Simulation summary

Q: What does HSE06+SOC give for electrons in Be4Te3Se in P-4m2?
A: The Seebeck coefficient at 900 K (doping 1e+18 per cm³) is -602 μV/K, the Seebeck coefficient at 900 K (doping 1e+19 per cm³) is -406 μV/K, the Seebeck coefficient at 900 K (doping 1e+20 per cm³) is -223 μV/K and the Seebeck coefficient at 900 K (doping 1e+21 per cm³) is -87 μV/K.